DFT results

crystal & symmetry & method & result \\
\hline
PdLi2H4 & Cmce, orthorhombic & r²SCAN & unit cell volume (28 atoms) 243.9 Å³; volume per atom 8.710 Å³ \\
TaCe2PO8 & Cm, monoclinic & SevenNet-l3i5 (machine-learned potential) & unit cell volume 297.7 Å³; number of formula units Z 2 \\